Simulation summary

InAl₂AsSb₂ [#8] was studied in OFR2, where its calculated smallest direct gap equals 0.712 eV.